Task: estimate the DFT (r2SCAN) result for MgCu2-type PrOs2 (remark: 4f moments left out).
Answer: magnetic moment per formula unit 0.00 μB

Q: What does DFT (r2SCAN) give for Zn3InSi (P4/mmm)?
A: The magnetic moment per formula unit is 0.00 μB.

Q: What does r2SCAN+U give for 4H-BaMnO3?
A: The magnetic moment per formula unit is 0.00 μB.

Q: What does DFT (r2SCAN) give for rhombohedral NaBi(BO3)2 (#148)?
A: The magnetic moment per formula unit is 0.00 μB.

Task: estimate the r2SCAN+rVV10 result for RbFeS2 (Immm).
Answer: magnetic moment per formula unit 0.00 μB

Q: What does DFT (r2SCAN) give for cubic Fe10GaB3 (#225)?
A: The magnetic moment per formula unit is 23.55 μB.

Task: estimate the r2SCAN+rVV10 result for orthorhombic TlCuTiS3 (#36).
Answer: magnetic moment per formula unit 0.00 μB

Task: estimate the DFT (r2SCAN) result for Mn5Ir (Cmmm) (remark: the magnetic order is undecided).
Answer: magnetic moment per formula unit 3.01 μB

Q: What does WC give for tetragonal CrCo2Ge (#123) (remark: doubtful: the smearing may have much effect on the result)?
A: The magnetic moment per formula unit is 3.98 μB.

Q: What does DFT (r2SCAN) give for hexagonal Li5CoN2 (#191)?
A: The magnetic moment per formula unit is 0.00 μB.

Q: What does DFT (PBEsol) give for rhombohedral MoFeIrPb (#160)?
A: The magnetic moment per formula unit is 0.00 μB.

Task: estimate the DFT-LDA result for rhombohedral Sc2Ru3Co (#166).
Answer: magnetic moment per formula unit 0.26 μB

Task: estimate the DFT (r2SCAN) result for orthorhombic PbCdO2F2 (#43).
Answer: magnetic moment per formula unit 0.00 μB

Q: What does DFT-LDA give for MgMnCu4Zn2 (P4/mmm)?
A: The magnetic moment per formula unit is 0.00 μB.

Task: estimate the r2SCAN+rVV10 result for trigonal W2KrTe4 (#164).
Answer: magnetic moment per formula unit 0.00 μB

Q: What does DFT (r2SCAN) give for LaCoNb2O7Br (P4/mmm) (remark: another spin order may be lower)?
A: The magnetic moment per formula unit is 3.0 μB.

Q: What does TPSS give for CsMnFeO6 (P-31m) (remark: not the ground state)?
A: The magnetic moment per formula unit is 3.92 μB.

Task: estimate the DFT (r2SCAN) result for rhombohedral NaCa6Ni3O12 (#155).
Answer: magnetic moment per formula unit 0.00 μB

Q: What does r2SCAN+rVV10 give for rhombohedral Cs3RbCr3GeBr6Cl6 (#166)?
A: The magnetic moment per formula unit is 12.0 μB.

Task: estimate the r2SCAN+rVV10 result for cubic Cs2Bi4OF12 (#216).
Answer: magnetic moment per formula unit 0.00 μB

Q: What does HSE06+D3 give for trigonal Sr2SnS3 (#164)?
A: The magnetic moment per formula unit is 0.00 μB.

Task: estimate the DFT (r2SCAN) result for rhombohedral Rb2MoWCl12 (#166) (remark: another spin order may be lower).
Answer: magnetic moment per formula unit 2.00 μB

Q: What does r2SCAN+rVV10 give for Rb3BS3 (P21/c)?
A: The magnetic moment per formula unit is 0.00 μB.

Q: What does r2SCAN+U give for orthorhombic BaDy2NiO5 (#71) (remark: 4f moments left out)?
A: The magnetic moment per formula unit is 0.00 μB.